Calculated properties

Within r2SCAN+rVV10, tetragonal Ag$_2$Bi$_2$O$_3$ in P4/nmm is found to have a unit cell volume of 247.4 Å³ and a number of atoms in the cell of 14.
tetragonal Na$_2$PdH$_4$ in I4/mmm was studied in r2SCAN, where its unit cell volume (14 atoms) equals 180.1 Å³ and its volume per atom equals 12.86 Å³.
Within PBE, rhombohedral Hf$_3$TiV$_8$ in R3m is found to have a unit cell volume (hexagonal axes, 36 atoms) of 576.4 Å³.
trigonal In$_6$P$_2$As$_3$Sb in P3m1 was studied in LDA, where its unit cell volume (12 atoms) equals 263.5 Å³ and its volume per atom equals 21.95 Å³.